First-principles data

- rocksalt LaN in Fm-3m: PBE+D3 volume of the conventional unit cell (8 atoms) 148.1 Å³, volume per atom 18.51 Å³
- Ru3Ta2Nb in Cmmm: PBEsol volume of the conventional unit cell (12 atoms) 187.3 Å³, volume per atom 15.61 Å³